According to r2SCAN shifted to the HSE06 gap, Ba2PdTeO6 (C2/m, No. 12) has a long-wavelength refractive index of 2.08, a high-frequency relative permittivity of 4.32, a n at 589 nm of 2.17, an optical anisotropy Δn in the long-wavelength limit of 0.062, an optical anisotropy Δn (589 nm) of 0.072 and a direct absorption onset at α = 1 μm⁻¹ of 2.62 eV.
According to r2SCAN+rVV10 shifted to the HSE06 gap, KNaCuBr3 (P21/m, No. 11) has a long-wavelength refractive index of 1.74, a high-frequency relative permittivity of 3.03, a n at 589 nm of 1.77, an optical anisotropy Δn in the long-wavelength limit of 0.022, an optical anisotropy Δn (589 nm) of 0.028 and an Abbe number of 32.
According to r2SCAN shifted to the HSE06 gap, FrScF4 (Cmcm, No. 63) has a long-wavelength refractive index of 1.49, a high-frequency relative permittivity of 2.21, a n at 589 nm of 1.50, an optical anisotropy Δn in the long-wavelength limit of 0.031, an optical anisotropy Δn (589 nm) of 0.033 and an Abbe number of 81.
At the r2SCAN+rVV10 shifted to the HSE06 gap level, Ba4OSe2S (Imma, No. 74) shows a long-wavelength refractive index of 2.15, a high-frequency relative permittivity of 4.64, a n at 589 nm of 2.27, an optical anisotropy Δn in the long-wavelength limit of 0.016, an optical anisotropy Δn (589 nm) of 0.025 and a direct absorption onset at α = 1 μm⁻¹ of 2.90 eV.
At the r2SCAN shifted to the HSE06 gap level, Au2O2(SO4) (Pc, No. 7) shows a long-wavelength refractive index of 2.16, a high-frequency relative permittivity of 4.69, a n at 589 nm of 2.29, an optical anisotropy Δn in the long-wavelength limit of 0.375, an optical anisotropy Δn (589 nm) of 0.466 and a direct absorption onset at α = 1 μm⁻¹ of 2.74 eV.
According to r2SCAN shifted to the HSE06 gap, CuCr4VSe8 (F-43m) has a long-wavelength refractive index of 3.72, a high-frequency relative permittivity of 13.8, a n at 589 nm of 2.64, a direct absorption onset at α = 1 μm⁻¹ of 1.29 eV, a theoretical offset of the absorption onset above the band gap of 0.35 eV and a direct absorption onset at α = 10 μm⁻¹ of 1.29 eV.
At the r2SCAN+U shifted to the HSE06 gap level, Gd3UO7 (P-1) shows a long-wavelength refractive index of 2.04, a high-frequency relative permittivity of 4.17, a n at 589 nm of 2.08, an optical anisotropy Δn in the long-wavelength limit of 0.084, an optical anisotropy Δn (589 nm) of 0.088 and an Abbe number of 36.
According to r2SCAN+rVV10 shifted to the HSE06 gap, C8H8Br2O (P21, No. 4) has a long-wavelength refractive index of 1.81, a high-frequency relative permittivity of 3.28, a n at 589 nm of 1.86, an optical anisotropy Δn in the long-wavelength limit of 0.172, an optical anisotropy Δn (589 nm) of 0.190 and an Abbe number of 24.